Computed values

SrRh<sub>2</sub>Sn<sub>4</sub> (Pnma, orthorhombic) by DFT-r2SCAN => electronic density of states N(E<sub>F</sub>) with SO coupling 0.31 per eV per atom
TaMoPt6 (Pmm2) by DFT-r2SCAN => electronic density of states N(E<sub>F</sub>) with SO coupling 0.52 per eV per atom
Pd<sub>8</sub>AuGa<sub>2</sub> (Immm, orthorhombic) by DFT-r2SCAN => electronic density of states N(E<sub>F</sub>) with SO coupling 0.41 per eV per atom
Bi<sub>8</sub>Se<sub>7</sub> (P-3m1, trigonal) by r2SCAN+rVV10 => electronic density of states N(E<sub>F</sub>) with SO coupling 0.07 per eV per atom
Hf<sub>2</sub>Zn<sub>3</sub>In (Fmmm, orthorhombic) by DFT-r2SCAN => electronic density of states N(E<sub>F</sub>) with SO coupling 0.41 per eV per atom
TiTaGeC (P-6m2, hexagonal) by DFT-r2SCAN => electronic density of states N(E<sub>F</sub>) with SO coupling 0.49 per eV per atom
Sc<sub>2</sub>Au<sub>4</sub>Zn<sub>3</sub> (C2/m, monoclinic) by DFT-r2SCAN => electronic density of states N(E<sub>F</sub>) with SO coupling 0.45 per eV per atom
La<sub>2</sub>Pd<sub>2</sub>Sn (Immm, orthorhombic) by DFT-r2SCAN => electronic density of states N(E<sub>F</sub>) with SO coupling 0.30 per eV per atom
Ag<sub>3</sub>TcI<sub>2</sub>Cl<sub>6</sub> (C2/m, monoclinic) by r2SCAN+rVV10 => electronic density of states N(E<sub>F</sub>) with SO coupling 0.38 per eV per atom
Pd3AuZn8 (C2/m) by DFT-r2SCAN => electronic density of states N(E<sub>F</sub>) with SO coupling 0.28 per eV per atom
PuRh<sub>2</sub>Si<sub>2</sub> (I4/mmm, tetragonal) by DFT-r2SCAN => electronic density of states N(E<sub>F</sub>) with SO coupling 0.53 per eV per atom
Mg<sub>4</sub>Pd<sub>3</sub>Au (R-3m, rhombohedral) by DFT-r2SCAN => electronic density of states N(E<sub>F</sub>) with SO coupling 0.32 per eV per atom
MgHfZnSn (Pmmm) by DFT-r2SCAN => electronic density of states N(E<sub>F</sub>) with SO coupling 0.33 per eV per atom
Ca<sub>3</sub>PtSn<sub>3</sub>Ge<sub>2</sub> (P-62m, hexagonal) by DFT-r2SCAN => electronic density of states N(E<sub>F</sub>) with SO coupling 0.33 per eV per atom
CaPtSi (P213) by DFT-r2SCAN => electronic density of states N(E<sub>F</sub>) with SO coupling 0.17 per eV per atom, atomization energy per atom with SOC 5.01 eV per atom
La<sub>2</sub>TaRh<sub>3</sub>As<sub>4</sub> (P-4m2, tetragonal) by DFT-r2SCAN => electronic density of states N(E<sub>F</sub>) with SO coupling 0.41 per eV per atom